Calculated properties

- MoCr4Al (F-43m): PET-OMat-S (machine-learned potential) formation energy -0.05 eV atom⁻¹
- Ba1 F1 Sb1 (P2_1/m): DFT (r2SCAN) crystal density 5.25 g/cm^3, crystal binding energy relative to isolated atoms 4.30 eV atom⁻¹, density of states at the Fermi energy 0.083 per eV per atom
- Ag2 In2 S6 Si1 (Cc), electrons in the conduction band: HSE06 + spin-orbit coupling S (300 K, doping 1e+18 cm⁻³) -317 μV/K, S (300 K, doping 1e+19 cm⁻³) -139 μV/K, S (300 K, doping 1e+20 cm⁻³) -38 μV/K
- Ag2 F6 Hf1 (P-62m): DFT (r2SCAN) (remark: signs depend on the cell's orientation) d11 coefficient 9.6 pC/N
- S3 Se1 Sn2 (Pm): r2SCAN+rVV10 and r2SCAN (remark: signs depend on the cell's orientation) d11 coefficient 1.5 pC/N, d12 coefficient -0.1 pC/N, d13 coefficient -0.1 pC/N, d15 coefficient 0.3 pC/N, d24 coefficient 1.5 pC/N, d26 coefficient 3.6 pC/N
- α-selenious anhydride: hybrid DFT (HSE06) electronic contribution to the dielectric constant 3.73, refractive index 1.93, birefringence 0.213, reflectance in the transparent region below the gap 0.101, αel 4.94 Å³ per formula unit; vs lab value: refractive index = 1.76 (at 589 nm), size of the birefringence = 0.03 (at 589 nm)
- Ag1 Ga2 Zn1 (P4/mmm): DFT (r2SCAN) average volume per atom 16.6 Å^3/atom
- CaNi4Sn12 (Im-3): DFT (r2SCAN) N_3d(EF) of Ca in states/(eV·Ca atom) 0.28, N_3d(EF) of Ni in states/(eV·Ni atom) 0.26, N_5s(EF) of Sn in states/(eV·Sn atom) 0.050, N_5p(EF) of Sn in states/(eV·Sn atom) 0.42
- C1 Ga1 Ge1 O6 (P1): r2SCAN+rVV10 formation energy -1.65 eV atom⁻¹
- ScMg2Zn3 (P-3m1): DFT (r2SCAN) bulk elastic modulus 67 GPa
- orthorhombic silicon monophosphide (Cmc2_1): r2SCAN+rVV10 C44 16.4 GPa, C55 8.9 GPa, C66 43.5 GPa
- ilmenite-type ZnGeO3 (R-3): an optimally tuned hybrid (PBE-based) tuned percentage of short-range HF exchange 25.7 %, WF spread Ω for the orbital used to tune the hybrid 0.93 Å²
- As1 Ge2 La6 Se3 (C2/m): r2SCAN+rVV10 average volume per atom 29.4 Å^3/atom
- Ga2 Mg3 Se6 (R3): r2SCAN+rVV10 and r2SCAN maximum thickness-shear electromechanical coupling coefficient k² 2.4 %, thin-film piezo coefficient e31f (max.) 0.23 C m⁻², maximum energy harvesting figure of merit 0.72 GPa
- Ba1 Ga2 Mg4 Si1 (P4/mmm): r2SCAN+rVV10 formation energy -0.31 eV atom⁻¹
- Gd6 Ni1 Te2 (P-62m), gadolinium-155 Mössbauer spectra: r2SCAN+rVV10 site-averaged isomer shift δIS (rel. to SmPd3 source) 0.26 mm/s